Within r2SCAN, Sc3Mo (Pnma) is found to have an average Sc Bader charge of 1.17 e and an average Mo Bader charge of -3.50 e.

Within r2SCAN+U+rVV10, Ni(NH3)4(NO2)2 (C2/m) is found to have an E_hull of 196 meV atom⁻¹ and a mass density of 1.97 g/cm3. In the lab, Ni(NH3)4(NO2)2 (C2/m) shows a density of 1.82 g/cm³ (trans, monoclinic, 295 K).

Se (selenium) (#166) (P = 1.5 GPa) was studied in r2SCAN+D3(BJ), where its a equals 3.373 Å, its c-axis lattice parameter equals 14.96 Å, its mass density equals 5.337 g/cm3, its average distance from each atom to its closest neighbor equals 2.155 Å and its avg. 1NN shell distance (Se site) equals 2.155 Å. Measurements on Se (hexagonal-rhombohedral, gray, P3121) at ambient pressure find a density of 4.8 g/cm³.

Within r2SCAN+rVV10, RuH2Cl6 (#15) is found to have a saturation magnetization of 0.12 T.

MgIn2SeS3 (#1) (uniaxial [100] strain of +3.6%, laterally clamped) was studied in PBEsol, where its lowest zone-center optical phonon frequency (negative if imaginary) equals 74.95 1/cm, its average ε∞ equals 5.742 and its zero-frequency electronic refractive index (directional average) equals 2.396.

Within r2SCAN, Ga2Ti2O7 (#14) is found to have an electron–LO-phonon coupling constant αe of 4.28, an e⁻ polaron binding energy of 361 meV, an electron polaron mass of 12 m_0, a Fröhlich coupling constant α for holes of 3.04, a polaron binding energy Ep (holes) of 255 meV and a polaronic hole mass of 4.0 m_0.

bcc radium was studied in r2SCAN (remark: metallic, and in good metals electrons carry most of the heat), where its bulk modulus divided by modulus of rigidity equals 1.47, its compressional wave velocity equals 1.66 km s⁻¹, its transverse wave speed cT equals 0.99 km s⁻¹, its mean sound velocity vm equals 1.10 km s⁻¹, its Debye temperature θD equals 78 K and its theoretical minimum κL equals 0.12 W/mK.

The tantalum-lanthanum pair (Ta_Hf–La_Hf) in HfZrO4 (HZO) (#7) (ordered mixed crystal) was studied in r2SCAN, where its E_bind for La_Hf[0] + Ta_Hf[+] ⇌ (La_Hf-Ta_Hf)[+] (positive means attraction) equals 0.12 eV, its E_bind for La_Hf[-] + Ta_Hf[+] ⇌ (La_Hf-Ta_Hf)[0] (positive means attraction) equals 0.26 eV, its E_bind for La_Hf[-] + Ta_Hf[0] ⇌ (La_Hf-Ta_Hf)[-] (positive means attraction) equals 0.10 eV and its E_bind for La_Hf[-] + Ta_Hf[-] ⇌ (La_Hf-Ta_Hf)[2-] (positive means attraction) equals 0.05 eV.

Within r2SCAN, SrMn3Ge2 (#194) is found to have an average volume per atom of 20.0 Å³ per atom.

Within r2SCAN + SOC, electrons in ferroelectric LiNbO3 (R3c) is found to have a peak thermoelectric power factor per relaxation time at 300 K of 43 ×10¹⁰ W/(m K² s), a peak thermoelectric power factor per relaxation time at 600 K of 69 ×10¹⁰ W/(m K² s) and a peak thermoelectric power factor per relaxation time at 900 K of 75 ×10¹⁰ W/(m K² s).

Within r2SCAN with HSE06 band edges, an aluminum-for-silicon substitution in olivine magnesium orthosilicate (remark: further charges may be stable) is found to have an emission FWHM at 300 K for electron capture in charge state 0 of 0.79 eV.

NiRhCu6 (#123) was studied in r2SCAN, where its intraband plasma frequency equals 5.10 eV, its RMS Fermi velocity equals 4.04 ×10⁵ m/s, its product of resistivity and mean free path equals 8.54 ×10⁻¹⁶ Ω m², its minimum plasma energy ħω_p equals 5.06 eV, its ħω_p (max) equals 5.20 eV and its figure of merit ρλ along the optimal transport axis equals 8.10 ×10⁻¹⁶ Ω m².

Free carriers (electrons) in BaYAgTeSe2 (#63) was studied in HSE06 + SOC, where its S at carrier concentration 1e+18 cm⁻³ and T = 600 K equals -556 uV/K, its S at carrier concentration 1e+19 cm⁻³ and T = 600 K equals -359 uV/K, its S at carrier concentration 1e+20 cm⁻³ and T = 600 K equals -172 uV/K and its S at carrier concentration 1e+21 cm⁻³ and T = 600 K equals -50 uV/K.

Within r2SCAN+rVV10, HfSnSe4 (#12) (temp. 300 K) is found to have a median phonon mean free path for heat conduction of 46 nm, a median heat-carrier speed of 2.0 km s⁻¹ and a median relaxation time τ of the heat carriers of 23 ps.

KVF4 (Pna21) was studied in r2SCAN+U, where its E_hull equals 0.0 meV atom⁻¹ and its mass density equals 3.05 g/cm3.

Within HSE06 + SOC, electrons in Ga2GeO5 (Cmcm) is found to have a peak thermoelectric power factor per relaxation time at 600 K of 6.2 ×10¹⁰ W/(m K² s) and a peak thermoelectric power factor per relaxation time at 900 K of 11 ×10¹⁰ W/(m K² s).

SrSc2IrO6 (P21) was studied in r2SCAN, where its largest site-resolved magnetic moment equals 0.43 Bohr magnetons, its saturation magnetization equals 0.00 T and its energy advantage of parallel spin alignment over the best alternative arrangement equals -15 meV per magnetic atom.

orthorhombic barium magnesium fluoride (010) with a rock-salt indium monotelluride (100) overlayer was studied in r2SCAN+rVV10 (remark: this method failed a lab check: work of separation), where its work of separation (WoS) equals 0.28 J m⁻².

Within r2SCAN, NaCuCdS2 (P3m1) is found to have a conduction-band effective mass parallel to the ab plane of 0.17 m_0 and an electron effective mass along c of 0.31 m_0.

SrMgAu2Al2 (#164) was studied in r2SCAN, where its average volume per atom equals 21.7 Å³ per atom.

Within r2SCAN, UPH (#187) is found to have an average U Bader charge of 1.85 e, an average P Bader charge of -1.31 e and an average H Bader charge of -0.54 e.

P-type carriers in Mg6CdZnO8 (#123) was studied in r2SCAN + SOC, where its S at carrier concentration 1e+18 cm⁻³ and T = 600 K equals 576 uV/K, its S at carrier concentration 1e+19 cm⁻³ and T = 600 K equals 377 uV/K, its S at carrier concentration 1e+20 cm⁻³ and T = 600 K equals 180 uV/K and its S at carrier concentration 1e+21 cm⁻³ and T = 600 K equals 60 uV/K.

Within r2SCAN+rVV10, Cs2RbAl2AsSe3 (#11) is found to have a bulk modulus of 21 GPa.

Mg2Ag7 (#63) was studied in r2SCAN, where its density of states at the Fermi energy equals 0.25 per eV per atom.

Within r2SCAN, Co5Ni3 (Im-3m) is found to have a net magnetization of 1.48 μB/atom.

Sr2CuRhO6 (#87) was studied in r2SCAN, where its average second-order on-site IFC of Sr atoms equals 100 N/m, its average second-order on-site IFC of Cu atoms equals 168 N/m, its average second-order on-site IFC of Rh atoms equals 495 N/m and its average second-order on-site IFC of O atoms equals 142 N/m.

BeSeO3·H2O (#19) was studied in r2SCAN, where its elastic constant C44 equals 37.6 GPa, its elastic constant C55 equals 40.3 GPa and its elastic constant C66 equals 22.7 GPa.

Within r2SCAN+rVV10, MgCu2SnSe4 (#31) is found to have a ΔHf of -0.60 eV per atom.

Within G0W0 from r2SCAN, CsCd(NO3)Cl2 (#194) is found to have a calculated G0W0 band gap of 7.37 eV.

Within r2SCAN+rVV10, SrAuBi2 (#63) is found to have a density of states at the Fermi energy of 0.31 per eV per atom.

WMoO4 (#14) was studied in r2SCAN+U, where its average volume per atom equals 11.7 Å³ per atom.

(HCl)2(Br2) (P-1) was studied in r2SCAN+rVV10, where its number of electrons in occupied 1s states per H atom equals 0.4, its centre of gravity of the occupied H 1s states with respect to the top of the valence band equals -5.49 eV, its number of electrons in occupied 4p states per Br atom equals 5.0, its centre of gravity of the occupied Br 4p states with respect to the top of the valence band equals -1.85 eV, its number of electrons in occupied 3p states per Cl atom equals 5.3 and its centre of gravity of the occupied Cl 3p states with respect to the top of the valence band equals -2.48 eV.